DFT results

formula, symmetry, method, result
monoclinic La6SbSn2Te3, No. 12, r²SCAN+rVV10, Bader volume averaged over La sites 25.0 Å³; Bader volume averaged over Sn sites 44.9 Å³; Bader volume averaged over Sb sites 44.5 Å³; Bader volume averaged over Te sites 44.5 Å³
monoclinic Mo2Ti6Zn, No. 12, r2SCAN, Bader volume averaged over Ti sites 13.3 Å³; Bader volume averaged over Mo sites 23.0 Å³; Bader volume averaged over Zn sites 21.3 Å³